First-principles data

| crystal | symmetry | functional | result |
|---|---|---|---|
| monoclinic actinium vanadium oxide (AcVO4) | P2_1/c | r2SCAN+rVV10 | unit cell volume (Z = 4) 353.5 Å³; volume per atom 14.73 Å³ |
| monoclinic MnVO3F2 | P2_1/m | PBE+U | volume of the conventional unit cell 194.2 Å³; number of formula units Z 2 |
| monoclinic cobalt palladium silicide (CoPdSi2) | P2_1 | PET-OMat-S (machine-learned potential) | unit cell volume (Z = 2) 100.7 Å³ |
| trigonal lanthanum lutetium oxide (LaLuO3) | P3m1 | r²SCAN | volume of the conventional unit cell 73.02 Å³; number of atoms in the cell 5; volume per atom 14.60 Å³ |
| Pt2InGa | Pmmn | r²SCAN | unit cell volume 147.0 Å³; number of formula units Z 2 |
| cubic Nb-Rh compound Nb3Rh | Fm-3m | MACE-MPA-0 (machine-learned potential) | volume of the conventional unit cell 273.7 Å³; number of atoms in the cell 16 |
| trigonal calcium sodium selenide (CaNa2Se2) | P-3m1 | PBEsol | conventional cell volume (5 atoms) 126.2 Å³; volume per atom 25.24 Å³ |
| monoclinic lithium tantalum oxide (LiTa5O13) | Pc | r²SCAN | unit cell volume (38 atoms) 444.6 Å³ |
| rhombohedral sodium zirconium bismuth telluride (NaZr2BiTe2) | R-3m | HISS | volume of the unit cell (hexagonal axes, Z = 3) 499.3 Å³ |
| Pb4TeSe3 | Pm-3m | PBE | unit-cell volume (8 atoms) 252.3 Å³ |
| InAl3P2SbAs | Cm | PET-OMAD-S (machine-learned potential) | unit-cell volume 387.1 Å³; number of formula units Z 2 |
| monoclinic ScTeBr | C2/m | LDA | volume of the unit cell (Z = 4) 386.6 Å³ |
| orthorhombic Ca3MnCo2Ru3P6 | F222 | PBEsol | conventional cell volume 888.0 Å³; number of formula units Z 4 |
| Hg6Cd | P4/mmm | r2SCAN+rVV10 | unit cell volume 174.2 Å³; number of atoms in the cell 7 |
| tetragonal lead zirconium niobium oxide (Pb2ZrNbO6) | P4mm | SevenNet-0 (machine-learned potential) | unit cell volume (Z = 1) 145.9 Å³ |
| tetragonal lanthanum palladium germanide (La2Pd2Ge) | P4/mbm | r2SCAN+D3(BJ)-ATM | cell volume 231.8 Å³; number of atoms in the cell 10 |